| compound | space group | system | functional | remark | result |
|---|---|---|---|---|---|
| zinc-blende indium(III) phosphide | - | silicon–beryllium defect pair (Si$_{\mathrm{In}}$–Be$_{\mathrm{In}}$) | HSE06 | - | association energy (positive = bound) for p-type limit, E$_{F}$ = E$_{v}$ 0.21 eV; association energy (positive = bound) for E$_{F}$ = E$_{v}$ + E$_{g}$/2 0.21 eV; association energy (positive = bound) for n-type limit, E$_{F}$ = E$_{c}$ 0.21 eV; association energy (positive = bound) for neutral defects 1.56 eV |
| wurtzite gallium(III) nitride | P6$_{3}$mc | germanium–boron defect pair (Ge$_{\mathrm{Ga}}$–B$_{\mathrm{Ga}}$) | HSE06 | - | association energy (positive = bound) for B$_{\mathrm{Ga}}^{0}$ + Ge$_{\mathrm{Ga}}^{+}$ ⇌ (B$_{\mathrm{Ga}}$-Ge$_{\mathrm{Ga}}$)$^{+}$ -0.03 eV |
| monoclinic hafnium dioxide | - | magnesium–aluminum defect pair (Mg$_{\mathrm{Hf}}$–Al$_{\mathrm{Hf}}$) | r2SCAN | the host may rearrange around Al_Hf–Mg_Hf(-1) | association energy (positive = bound) for Al$_{\mathrm{Hf}}^{-}$ + Mg$_{\mathrm{Hf}}^{0}$ ⇌ (Al$_{\mathrm{Hf}}$-Mg$_{\mathrm{Hf}}$)$^{-}$ 1.07 eV |
| rutile stannic oxide | - | hydrogen–zinc defect pair (H$_{\mathrm{i}}$–Zn$_{\mathrm{Sn}}$) | HSE06 | - | association energy (positive = bound) for E$_{F}$ = E$_{v}$ + E$_{g}$/2 1.36 eV; association energy (positive = bound) for n-type limit, E$_{F}$ = E$_{c}$ 1.36 eV; association energy (positive = bound) for neutral defects 2.98 eV |
| 4H-silicon carbide | - | sulfur–boron defect pair (S$_{\mathrm{C}}$–B$_{\mathrm{C}}$) | HSE06 | - | association energy (positive = bound) for p-type limit, E$_{F}$ = E$_{v}$ 0.31 eV; association energy (positive = bound) for E$_{F}$ = E$_{v}$ + E$_{g}$/2 1.00 eV; association energy (positive = bound) for n-type limit, E$_{F}$ = E$_{c}$ 0.34 eV; association energy (positive = bound) for neutral defects 2.81 eV |
| cubic Sc2O3 | Ia-3 | N on O's site next to Si on Sc's site | HSE06 | - | association energy (positive = bound) for N$_{\mathrm{O}}^{-}$ + Si$_{\mathrm{Sc}}^{-}$ ⇌ (N$_{\mathrm{O}}$-Si$_{\mathrm{Sc}}$)$^{2-}$ 0.49 eV |
| bixbyite indium sesquioxide | Ia$\bar{3}$ | molybdenum–aluminum defect pair (Mo$_{\mathrm{In}}$–Al$_{\mathrm{In}}$) | HSE06 | - | association energy (positive = bound) for Al$_{\mathrm{In}}^{0}$ + Mo$_{\mathrm{In}}^{3+}$ ⇌ (Al$_{\mathrm{In}}$-Mo$_{\mathrm{In}}$)$^{3+}$ 0.17 eV; association energy (positive = bound) for Al$_{\mathrm{In}}^{0}$ + Mo$_{\mathrm{In}}^{2+}$ ⇌ (Al$_{\mathrm{In}}$-Mo$_{\mathrm{In}}$)$^{2+}$ 0.10 eV; association energy (positive = bound) for Al$_{\mathrm{In}}^{0}$ + Mo$_{\mathrm{In}}^{+}$ ⇌ (Al$_{\mathrm{In}}$-Mo$_{\mathrm{In}}$)$^{+}$ -0.01 eV |
| monoclinic zirconium oxide | P2$_{1}$/c | nitrogen–gallium defect pair (N$_{\mathrm{O}}$–Ga$_{\mathrm{Zr}}$) | HSE06 | the host may rearrange around N_O(+3) | association energy (positive = bound) for Ga$_{\mathrm{Zr}}^{-}$ + N$_{\mathrm{O}}^{3+}$ ⇌ (Ga$_{\mathrm{Zr}}$-N$_{\mathrm{O}}$)$^{2+}$ 2.78 eV |
| zinc-blende gallium(III) arsenide | - | zinc–indium defect pair (Zn$_{\mathrm{Ga}}$–In$_{\mathrm{Ga}}$) | HSE06 | - | association energy (positive = bound) for In$_{\mathrm{Ga}}^{0}$ + Zn$_{\mathrm{Ga}}^{-}$ ⇌ (In$_{\mathrm{Ga}}$-Zn$_{\mathrm{Ga}}$)$^{-}$ 0.00 eV |
| wurtzite aluminum nitride | - | yttrium–boron defect pair (Y$_{\mathrm{Al}}$–B$_{\mathrm{Al}}$) | HSE06 | - | association energy (positive = bound) for p-type limit, E$_{F}$ = E$_{v}$ 0.64 eV; association energy (positive = bound) for E$_{F}$ = E$_{v}$ + E$_{g}$/2 0.41 eV; association energy (positive = bound) for n-type limit, E$_{F}$ = E$_{c}$ 0.51 eV; association energy (positive = bound) for neutral defects 0.41 eV |
| zinc-blende Si$_{0.5}$Ge$_{0.5}$ | - | fluorine–carbon defect pair (F$_{\mathrm{i}}$–C$_{\mathrm{Si}}$), ordered alloy phase | HSE06 | the host may rearrange around C_Si–F_i(0); C_Si(0) can rearrange into a lower defect; F_i can rearrange into a lower defect | association energy (positive = bound) for neutral defects 0.33 eV |
| molybdenite (molybdenum(IV) sulfide) | P6$_{3}$/mmc | vacancy–oxygen defect pair (V$_{\mathrm{S}}$–O$_{\mathrm{S}}$) | HSE06 | - | association energy (positive = bound) for O$_{\mathrm{S}}^{0}$ + V$_{\mathrm{S}}^{0}$ ⇌ (O$_{\mathrm{S}}$-V$_{\mathrm{S}}$)$^{0}$ 0.10 eV; association energy (positive = bound) for O$_{\mathrm{S}}^{0}$ + V$_{\mathrm{S}}^{-}$ ⇌ (O$_{\mathrm{S}}$-V$_{\mathrm{S}}$)$^{-}$ 0.09 eV |
| alpha-stannous oxide | P4/nmm | sodium–nitrogen defect pair (Na$_{\mathrm{Sn}}$–N$_{\mathrm{O}}$) | HSE06 | - | association energy (positive = bound) for p-type limit, E$_{F}$ = E$_{v}$ -0.77 eV; association energy (positive = bound) for E$_{F}$ = E$_{v}$ + E$_{g}$/2 -0.77 eV; association energy (positive = bound) for n-type limit, E$_{F}$ = E$_{c}$ -0.77 eV; association energy (positive = bound) for neutral defects -0.77 eV |
| HfZrO4 | Pc | Y on Hf's site next to a vacancy of O, an ordered alloy | HSE06 | - | association energy (positive = bound) for E$_{F}$ = E$_{v}$ + E$_{g}$/2 0.66 eV; association energy (positive = bound) for n-type limit, E$_{F}$ = E$_{c}$ -0.16 eV; association energy (positive = bound) for neutral defects 3.77 eV |
| zincite (zinc(II) oxide) | - | vacancy–lithium defect pair (V$_{\mathrm{Zn}}$–Li$_{\mathrm{Zn}}$) | PBE0 | Li_Zn probably holds its hole too weakly here | association energy (positive = bound) for Li$_{\mathrm{Zn}}^{-}$ + V$_{\mathrm{Zn}}^{-}$ ⇌ (Li$_{\mathrm{Zn}}$-V$_{\mathrm{Zn}}$)$^{2-}$ 0.02 eV; association energy (positive = bound) for Li$_{\mathrm{Zn}}^{-}$ + V$_{\mathrm{Zn}}^{2-}$ ⇌ (Li$_{\mathrm{Zn}}$-V$_{\mathrm{Zn}}$)$^{3-}$ -0.91 eV |
| diamond-cubic germanium | - | arsenic–arsenic defect pair (As$_{\mathrm{Ge}}$–As$_{\mathrm{Ge}}$) | r2SCAN | - | association energy (positive = bound) for As$_{\mathrm{Ge}}^{+}$ + As$_{\mathrm{Ge}}^{+}$ ⇌ (As$_{\mathrm{Ge}}$-As$_{\mathrm{Ge}}$)$^{2+}$ -0.53 eV |